ScHf2Fe4Si4 [C2/m] / r²SCAN / density of states at the Fermi level with spin-orbit coupling: 0.22 per eV per atom / cohesive energy per atom with spin-orbit coupling (SOC): 5.43 eV atom⁻¹
CoRh2Pt9 [P4/mmm] / r²SCAN / density of states at the Fermi level with spin-orbit coupling: 1.27 per eV per atom / cohesive energy per atom with spin-orbit coupling (SOC): 5.18 eV atom⁻¹
AuSn5Se4 [I4/mmm] / r²SCAN+rVV10 / density of states at the Fermi level with spin-orbit coupling: 0.22 per eV per atom
intermetallic Ni3Cu4Au2 [C2/m, no. 12] / r²SCAN / density of states at the Fermi level with spin-orbit coupling: 0.55 per eV per atom
cesium cerium palladium telluride CsCePdTe3 [Cmcm, no. 63] / r²SCAN+rVV10 / density of states at the Fermi level with spin-orbit coupling: 0.60 per eV per atom
intermetallic TiMnPt14 [P4/mmm, no. 123] / r²SCAN / density of states at the Fermi level with spin-orbit coupling: 1.05 per eV per atom / cohesive energy per atom with spin-orbit coupling (SOC): 5.36 eV atom⁻¹
SrMgNi8Sn4 [I422] / r²SCAN / density of states at the Fermi level with spin-orbit coupling: 0.52 per eV per atom
intermetallic Ta3Nb2Ir [Cmmm, no. 65] / r²SCAN / density of states at the Fermi level with spin-orbit coupling: 0.48 per eV per atom / cohesive energy per atom with spin-orbit coupling (SOC): 7.27 eV atom⁻¹
intermetallic YScAu2Ga2 [P-3m1, no. 164] / r²SCAN / density of states at the Fermi level with spin-orbit coupling: 0.34 per eV per atom
tantalum niobium ruthenium boride TaNb2Ru5B2 [P4/mbm, no. 127] / r²SCAN / density of states at the Fermi level with spin-orbit coupling: 0.19 per eV per atom / cohesive energy per atom with spin-orbit coupling (SOC): 6.87 eV atom⁻¹
rhodium bismuth telluride RhBi3Te [P21/m, no. 11] / r²SCAN+rVV10 / density of states at the Fermi level with spin-orbit coupling: 0.50 per eV per atom
intermetallic SrPtAl11 [C2/m, no. 12] / r²SCAN / density of states at the Fermi level with spin-orbit coupling: 0.34 per eV per atom
PtGe (platinum monogermanide) [C2/m, no. 12] / r²SCAN / density of states at the Fermi level with spin-orbit coupling: 0.32 per eV per atom
Y3Au2Ge4 [C2/m] / r²SCAN / density of states at the Fermi level with spin-orbit coupling: 0.38 per eV per atom
calcium iridium germanide CaIrGe2 [Cmcm, no. 63] / r²SCAN / density of states at the Fermi level with spin-orbit coupling: 0.43 per eV per atom
Hf3Fe2Zn3 [P-62m] / r²SCAN / density of states at the Fermi level with spin-orbit coupling: 0.54 per eV per atom / cohesive energy per atom with spin-orbit coupling (SOC): 4.09 eV atom⁻¹
intermetallic Ba2PtGa3 [Pmm2, no. 25] / r²SCAN / density of states at the Fermi level with spin-orbit coupling: 0.51 per eV per atom
Hf2ZrRh3 [P4/mmm] / r²SCAN / density of states at the Fermi level with spin-orbit coupling: 0.81 per eV per atom / cohesive energy per atom with spin-orbit coupling (SOC): 6.43 eV atom⁻¹
Ti2TaZn [P4/mmm] / r²SCAN / density of states at the Fermi level with spin-orbit coupling: 0.68 per eV per atom / cohesive energy per atom with spin-orbit coupling (SOC): 4.64 eV atom⁻¹
intermetallic BaRh3Pb6 [Cmcm, no. 63] / r²SCAN / density of states at the Fermi level with spin-orbit coupling: 0.42 per eV per atom
barium iridium boride BaIr2B2 [Fddd, no. 70] / r²SCAN / density of states at the Fermi level with spin-orbit coupling: 0.23 per eV per atom
barium gold bismuth arsenide Ba4AuBi2As2 [C2/m, no. 12] / r²SCAN+rVV10 / density of states at the Fermi level with spin-orbit coupling: 0.11 per eV per atom
hafnium nickel phosphide Hf2NiP [P21/m, no. 11] / r²SCAN / density of states at the Fermi level with spin-orbit coupling: 0.51 per eV per atom / cohesive energy per atom with spin-orbit coupling (SOC): 6.04 eV atom⁻¹
intermetallic Zr4IrGa [P4/mcc, no. 124] / r²SCAN / density of states at the Fermi level with spin-orbit coupling: 1.16 per eV per atom
intermetallic Pd3CuAu [C2/c, no. 15] / r²SCAN / density of states at the Fermi level with spin-orbit coupling: 0.71 per eV per atom
LaCrSb3 [Pbcm] / r²SCAN+rVV10 / density of states at the Fermi level with spin-orbit coupling: 0.43 per eV per atom
intermetallic V3Rh2Ir [Cmmm, no. 65] / r²SCAN / density of states at the Fermi level with spin-orbit coupling: 0.86 per eV per atom / cohesive energy per atom with spin-orbit coupling (SOC): 5.60 eV atom⁻¹
hafnium titanium nickel silicide Hf2TiNi4Si4 [Immm, no. 71] / r²SCAN / density of states at the Fermi level with spin-orbit coupling: 0.21 per eV per atom / cohesive energy per atom with spin-orbit coupling (SOC): 5.70 eV atom⁻¹
intermetallic Mn3Sn [Pm-3n, no. 223] / r²SCAN / density of states at the Fermi level with spin-orbit coupling: 0.61 per eV per atom
La4Ir3 [R-3m] / r²SCAN / density of states at the Fermi level with spin-orbit coupling: 0.44 per eV per atom / cohesive energy per atom with spin-orbit coupling (SOC): 5.61 eV atom⁻¹
intermetallic Ba2Ir2Zn [Immm, no. 71] / r²SCAN / density of states at the Fermi level with spin-orbit coupling: 0.49 per eV per atom
intermetallic Ba2Au4InBi3 [P-4m2, no. 115] / r²SCAN+rVV10 / density of states at the Fermi level with spin-orbit coupling: 0.35 per eV per atom